compound & space group & case & functional & adsorption energy of H2O by r2SCAN [eV] & adsorption energy of NH3 by r2SCAN [eV] & adsorption energy of H2O less that of NH3 by r2SCAN [eV] \\
\hline
CaCu3MnRu3O12 & R-3 & (02-21) surface, slab: large & r2SCAN meta-GGA & -1.20 & -1.53 & 0.329 \\